Calculations on the KAuO2(011)/cubic C(111) interface with r2SCAN+rVV10 yield a minimum atom–atom distance between film and substrate of 1.34 Å. With r2SCAN+rVV10, we obtain for Fm-3m NbN(100) on I41/amd ThCl4(001) a minimum atom–atom distance between film and substrate of 2.23 Å and an interface dipole of -0.543 eV. Calculations on P42/mnm MoO2(100) on Fm-3m RbF(100) with r2SCAN+rVV10 yield a minimum atom–atom distance between film and substrate of 2.92 Å and an interface dipole of 0.33 eV. With r2SCAN+rVV10, we obtain for R3c BiAlO3(11-20) on F-43m GaSb(110) a minimum atom–atom distance between film and substrate of 1.90 Å.